{"formula": "WAu8", "sg": "#139", "xc": "GGA-PBEsol", "cell volume [Å³]": 304.0, "number of formula units Z": 2, "volume per atom [Å³]": 16.89}
{"formula": "Ca2Zn4GaAl3", "sg": "P-4m2", "xc": "r²SCAN", "cell volume V (10 atoms) [Å³]": 191.2, "volume per atom [Å³]": 19.12}
{"formula": "MgB2O4", "sg": "#60", "xc": "r²SCAN", "volume of the conventional unit cell (Z = 4) [Å³]": 271.9, "volume per atom [Å³]": 9.710}
{"formula": "NiCu2", "sg": "#225", "xc": "r²SCAN", "unit-cell volume [Å³]": 158.3, "number of formula units Z": 4}
{"formula": "HfTa2WC3", "sg": "#160", "xc": "GGA-PBEsol", "cell volume (hexagonal axes) [Å³]": 256.3, "number of formula units Z": 3}
{"formula": "CsNaLiSb", "sg": "#160", "xc": "B3PW91", "unit cell volume (hexagonal axes, Z = 3) [Å³]": 468.6}
{"formula": "CdS", "sg": "#186", "xc": "PET-OMat-S (machine-learned potential)", "cell volume V (Z = 6) [Å³]": 313.8}
{"formula": "galena (PbS)", "sg": "#225", "xc": "rev-vdW-DF2", "volume of the conventional unit cell [Å³]": 213.2, "number of formula units Z": 4, "volume per atom [Å³]": 26.64}
{"formula": "CuRhS2", "sg": "#164", "xc": "HSE", "cell volume V [Å³]": 60.77, "number of atoms in the cell": 4}
{"formula": "Mn2Co3Al", "sg": "#65", "xc": "r2SCAN+rVV10", "unit cell volume (Z = 2) [Å³]": 135.5, "volume per atom [Å³]": 11.29}
{"formula": "BiB3S6", "sg": "#176", "xc": "HSE06+D3", "unit cell volume [Å³]": 458.0, "number of formula units Z": 2}
{"formula": "NiSbAs", "sg": "#10", "xc": "r²SCAN", "cell volume V [Å³]": 112.4, "number of atoms in the cell": 6}
{"formula": "B2 MgAg", "sg": "#221", "xc": "revPBE", "unit-cell volume [Å³]": 38.17, "number of formula units Z": 1}
{"formula": "Co2Ni3Rh", "sg": "#12", "xc": "r²SCAN", "unit cell volume [Å³]": 270.5, "number of formula units Z": 4}
{"formula": "Nb5MoRu2", "sg": "I4/mmm", "xc": "r²SCAN", "cell volume (16 atoms) [Å³]": 262.9, "volume per atom [Å³]": 16.43}
{"formula": "Sn2Pb2HgSe5", "sg": "#8", "xc": "PET-OMat-S (machine-learned potential)", "unit cell volume [Å³]": 568.9, "number of atoms in the cell": 20}
{"formula": "gamma-CuBr", "sg": "#216", "xc": "revPBE", "volume of the conventional unit cell [Å³]": 195.8, "number of atoms in the cell": 8}
{"formula": "NaLiTa2O6", "sg": "#146", "xc": "GGA-PBEsol", "cell volume (hexagonal axes) [Å³]": 360.3, "number of atoms in the cell": 30, "volume per atom [Å³]": 12.01}
{"formula": "SnSi3", "sg": "P-4m2", "xc": "GGA-PBEsol", "cell volume [Å³]": 92.94, "number of formula units Z": 1, "volume per atom [Å³]": 23.23}
{"formula": "Th5Pb3B", "sg": "#193", "xc": "r²SCAN", "volume of the unit cell [Å³]": 523.3, "number of formula units Z": 2, "volume per atom [Å³]": 29.07}
{"formula": "Ba4MnO5", "sg": "#2", "xc": "r2SCAN+U", "unit cell volume (20 atoms) [Å³]": 385.0}
{"formula": "AgCuMgSiTe3Se", "sg": "#7", "xc": "r2SCAN+rVV10", "unit cell volume (Z = 2) [Å³]": 438.4}
{"formula": "Li2In2SiSe6", "sg": "#9", "xc": "optB88-vdW", "conventional cell volume [Å³]": 1131, "number of formula units Z": 4, "volume per atom [Å³]": 25.71}
{"formula": "GeSe2", "sg": "R-3m", "xc": "r2SCAN+D3(BJ)", "unit cell volume (hexagonal axes) [Å³]": 209.7, "number of formula units Z": 3, "volume per atom [Å³]": 23.30}